Computed values

Li2LaIn (Fm-3m, No. 225) | a learned potential, quasi-harmonic to first order, at constant pressure, on a structure that the potential relaxed and DFT didn't | MLIP-predicted specific heat at constant pressure at room temperature 92.4 J/(mol K)
TbLuW2C3 (Cm) | PET-OMat, quasi-harmonic to first order, at constant pressure, on a structure that the potential relaxed and DFT didn't | MLIP-predicted specific heat at constant pressure at room temperature 140.7 J/(mol K)
NiF3 (R-3) | a learned potential, quasi-harmonic to first order, at constant pressure, on a structure that the potential relaxed and DFT didn't | MLIP-predicted specific heat at constant pressure at room temperature 79.6 J/(mol K)
Sc2Nb3Sn3B (P6_3/mcm, No. 193) | a learned potential, quasi-harmonic to first order, at constant pressure, on a structure that the potential relaxed and DFT didn't | MLIP-predicted specific heat at constant pressure at room temperature 207.0 J/(mol K)
Li3DyS3 (Pm, No. 6) | a learned potential, quasi-harmonic to first order, at constant pressure, without any electrons' part, on a structure that the potential relaxed and DFT didn't | MLIP-predicted specific heat at constant pressure at room temperature 154.7 J/(mol K)
LuZn12 (I4/mmm, No. 139) | a learned potential, quasi-harmonic to first order, at constant pressure, on a structure that the potential relaxed and DFT didn't | MLIP-predicted specific heat at constant pressure at room temperature 325 J/(mol K)
KBiTi2O6 (Pmm2, No. 25) | PET-MAD, quasi-harmonic to first order, at constant pressure (on a structure that the potential relaxed and DFT didn't) | MLIP-predicted specific heat at constant pressure at room temperature 201 J/(mol K)
Li2LaSe2I (P-3m1, No. 164) | a learned potential, quasi-harmonic to first order, at constant pressure, on a structure that the potential relaxed and DFT didn't | MLIP-predicted specific heat at constant pressure at room temperature 151.8 J/(mol K)